First-principles data

formula; symmetry; system; method; remark; result
BiSb3Te3; R-3m; -; Boltzmann equation in r²SCAN+rVV10; "without scattering by electrons; metallic, and in good metals electrons carry most of the heat; the lattice part leaves out scattering by electrons, so may be too high"; average lattice thermal conductivity at 300 K (r2SCAN+rVV10) 1.5 W/m-K
Zn2InPSe2; Imm2; temperature: 300; Boltzmann equation in r²SCAN+rVV10; -; "average lattice thermal conductivity at 300 K (r2SCAN+rVV10) 12.5 W/m-K; 300 K lattice thermal conductivity (LTC) in the lowest-κ direction from r2SCAN Boltzmann transport calculations 11.57 W/m-K; ratio of largest to smallest principal lattice thermal conductivity at 300 K from the phonon Boltzmann equation at the r²SCAN level 1.19; average phonon broadening relative to mode frequency at 300 K from the BTE with the r2SCAN functional 0.83 %; ratio of coherence conductivity κ_c to total lattice thermal conductivity κ_L at 300 K (BTE with the r2SCAN functional) 0.81 %"